Calculations on Ag8F6S (space group R-3) with r2SCAN+D4 yield a volume of the unit cell (hexagonal axes) of 707.0 Å³, a number of atoms in the cell of 45 and a volume per atom of 15.71 Å³.